Crystal & Space group & Case & Theory & Result & experiment \\
\hline
Fr3VCl6·4H2O & Immm & - & r2SCAN+U & electron effective mass along a 7.3 mₑ & - \\
CsBiHgCl₆ & No. 149 & - & r2SCAN+rVV10 & E_hull 53 meV per atom; cohesive energy 2.67 eV/atom; calculated density 3.93 g/cm3; E_form (SOC) -1.294 eV/atom & - \\
ScMgHf2N & P4/mmm & - & r2SCAN & bulk resistivity times mean free path along the axis where the product is largest 15.4 ×10⁻¹⁶ Ω m² & - \\
Li₂Al₂CrSbO₈ & No. 8 & - & r2SCAN+U & calculated density 4.57 g/cm3; energy relative to competing phases -2 meV per atom & - \\
Zr5Ru & Cmmm & - & PBEsol & density of electronic states g(E) within roughly 0.2 eV on either side of the Fermi level 1.118 states/eV per atom; GH 44.61 GPa; Hill-averaged Young's modulus 118.2 GPa; ν (Hill average) 0.325; longitudinal wave velocity of the polycrystalline aggregate 4.767 km/s; transverse sound velocity vt of the polycrystalline aggregate 2.430 km/s & - \\
Ru₃CoPtNi & No. 99 & - & SevenNet-l3i5 (machine-learned potential) & elastic stiffness coefficient c44 102.7 GPa; ν (Hill average) 0.359; longitudinal wave velocity of the polycrystalline aggregate 5.080 km/s; transverse sound velocity vt of the polycrystalline aggregate 2.381 km/s; Debye temperature from elastic wave velocities 336.3 K & - \\
Ti₂MnIr₂AuAl₂ & No. 115 & - & r2SCAN & E_f -0.7 eV/atom & - \\
(311)-oriented LaMg₃ surface & No. 225 & - & r2SCAN+rVV10 & vacuum work function 3.2 eV & - \\
Ti₂TaZn & No. 123 & - & r2SCAN & stiffness matrix element C11 143 GPa; stiffness matrix element C12 113 GPa; stiffness matrix element C13 101 GPa; stiffness matrix element C33 167 GPa; stiffness matrix element C44 65.6 GPa; stiffness matrix element C66 77.9 GPa & - \\
kesterite-type copper zinc tin selenide & - & - & B3PW91 & calculated Eg 1.0 eV & band gap 1.0 eV (kesterite, approximate value) \\
HfZrO4 & I41/a & -0.5% biaxial strain in the (001) plane & PBEsol & calculated Eg 4.3 eV & - \\
MoCr2PtN & P4/mmm & - & r2SCAN+SOC & Cr orbital moment for magnetization along the c axis -0.007 Bohr magnetons & - \\
AlV2N3 & R-3m & - & r2SCAN & modulus of rigidity (G) 261 GPa; Young's modulus of elasticity 617 GPa & - \\
Ti₂Pd₂Sn & No. 166 & - & r2SCAN & magnetic moment at the Ti site 0.82 Bohr magnetons; magnetic moment at the Pd site 0.05 Bohr magnetons; magnetic moment at the Sn site -0.04 Bohr magnetons & - \\
P-4m2 CdZnTe2(100) [zincblende (110)] on P-4m2 HgCdTe2(100) [zincblende (110)], fit 3 & - & - & r2SCAN+rVV10 & interfacial separation energy per unit area 0.78 J/m2; shortest interatomic distance across the interface 2.64 Å; interface dipole potential step 0.22 eV & - \\
BaGaSbO₅ & No. 15 & - & HSE06 & high-frequency relative permittivity 3.51; index of refraction (n) 1.87; birefringence 0.061; optical reflectivity at photon energies below Eg 0.092; electronic polarizability αe 12.4 Å³ per formula unit & - \\